First-principles data

Formula, Space group, System, Functional, Remark, Result
AgCuO2, C2/m, holes, r²SCAN+SOC, "The undoped crystal's own electrons and holes change the coefficient by 10 μV/K or more up to 10²⁰ per cm³ at 300 K, up to 10²¹ at 600 K and up to 10²¹ at 900 K, and the second set's often at heavier doping and lower temperature too. Those values, of which some even have their sign reversed, hang on the overlap, and on giving electrons and holes the same relaxation time. r2SCAN can close a real gap. HSE06 gives these bands a gap of 0.83 eV", highest power factor over relaxation time (300 K) 19 ×10¹⁰ W/(m K² s); highest power factor over relaxation time (600 K) 21 ×10¹⁰ W/(m K² s); highest power factor over relaxation time (900 K) 9.5 ×10¹⁰ W/(m K² s)
Sr7CaIr2O12, R32, -, hybrid DFT (HSE06), -, electronic permittivity 4.18; refractive index 2.05; birefringence 0.046; reflectance below the gap 0.118; electronic polarisability 39.4 Å³ per formula unit
Ga5P2As2Sb, R3m, +0.5% biaxial strain in the (10-10) plane, DFT (r2SCAN), doubtful: the gap is so narrow that the bands may be crossed or inverted, calculated smallest direct gap 0.063 eV
3C-Ag(100)/cubic antiperovskite K3OI(100) interface, -, -, r²SCAN+rVV10, this method failed a lab check: work of separation, work of separation 0.802 J/m²
(101) AgGaSnSiP4 surface, I-4, -, DFT (r2SCAN), may be polar, surface energy 0.86 J/m²
ScZrRuZn, P4mm, -, DFT (r2SCAN), -, absorption of a small sphere in water (400 to 700 nm) 14 μm²/μm³; absorption of a small sphere in water (700 to 1350 nm) 4.2 μm²/μm³
Ga2AsSb, Pmm2, -, DFT (r2SCAN), -, lowest optical phonon at the zone centre (negative if imaginary) 49.14 cm⁻¹; mean lattice thermal conductivity at 300 K 18.81 W/(m K); mean lattice thermal conductivity at 300 K with a single isotope of each element 19.16 W/(m K)
BeCu2SnTe4, I-4, -0.8% uniaxial strain along [100], DFT (r2SCAN), -, lowest optical phonon at the zone centre (negative if imaginary) 59.50 cm⁻¹